DFT results

monoclinic PdAgAu in C2 was studied in DFT (r2SCAN), where its resistivity × MFP, worst axis equals 13.1 ×10⁻¹⁶ Ω m².